Simulation summary

Formula & Space group & Functional & Magnetic moment [μB/atom] \\
\hline
Ge2 Hg3 Se8 Tl2 & P222 & r2SCAN+rVV10 & 0.0 \\
Cs3BAs2 & C2/c & r2SCAN+rVV10 & 0.0 \\
Ag1 Nb1 S2 & P6₃/mmc & DFT-r2SCAN & 0.0 \\
Ga1 O5 Ra2 Sc1 & Imma & DFT-r2SCAN & 0.0 \\
Au3 Bi2 Li1 & R3̄m & DFT-r2SCAN & 0.0 \\
Cu2 O4 Sr1 & Ibam & DFT-r2SCAN & 0.0 \\
As2 B1 Hf3 Mo3 & P6̄2m & DFT-r2SCAN & 0.0 \\
Hf3 Ni2 Re2 Ti1 & P4̄m2 & DFT-r2SCAN & 0.1 \\
Au1 Na2 & P6/mmm & DFT-r2SCAN & 0.0 \\
Al2 Be1 O4 & Fd3̄m & r2SCAN+rVV10 & 0.0 \\
Be10 P2 Se7 & I4̄m2 & r2SCAN+rVV10 & 0.0 \\
F5 Mn1 Mo1 & C2/c & r2SCAN+U & 0.0 \\